First-principles data

the Boltzmann equation for a metal (on r²SCAN's electron-phonon coupling, with PBEsol's spin-orbit correction) predicts that Ti5Sn3O in P63/mcm (spin-orbit: if heavy) has a phonon contribution to the electrical resistivity at 300 K of 81.54 μΩ cm, a lowest principal value of ρ$_e$-ph at 300 K from r2SCAN with any correction for spin-orbit interaction of 39.77 μΩ cm, a maximum-to-minimum directional resistivity ratio from r2SCAN with any spin-orbit coupling correction of 4.32, a 300 K mean free path of conduction electrons of 3.0 nm, a Drude momentum relaxation time of electrons at 300 K in r2SCAN, with any spin-orbit coupling correction included of 11.0 fs and a r2SCAN resistivity of a square wire of width 8 nm at 300 K, including any spin-orbit correction of 45.5 μΩ cm.

phonons alone in PBEsol, with the spins held in order, at 300 K predicts that AlFe$_2$ in #139 has a phonon contribution to the electrical resistivity at 300 K of 20.02 μΩ cm and a phonon-limited electron mean free path at 300 K of 5.7 nm.